DFT results

a-YO (atomic ratio Y:O = 40:60), C at an interstitial site; DFT-HSE06 (remark: this method failed its lab check; a learned potential made the glass); standard deviation of the (-3/-4) charge transition level above the VBM across sites: 0.38 eV; standard deviation of the (+4/+2) charge transition level above the VBM across sites: 0.29 eV; standard deviation of the (+2/0) charge transition level above the VBM across sites: 0.26 eV; standard deviation of the (+1/-1) charge transition level above the VBM across sites: 0.12 eV; standard deviation of the (-2/-4) charge transition level above the VBM across sites: 0.38 eV; standard deviation of the (+2/-1) charge transition level above the VBM across sites: 0.19 eV